DFT results

[DFT (r2SCAN)] Pd2CoSn4 in C2/m, -1.5% biaxial strain in the (001) plane: longest Pd bond length in the first coordination shell = 3.349 Å, relative change in the (001) interplanar spacing = 2.073 %
[DFT (r2SCAN)] Ti3C2 in P-3m1: electronic DOS in a window of about ±0.2 eV centered on the Fermi energy = 0.645 states/eV per atom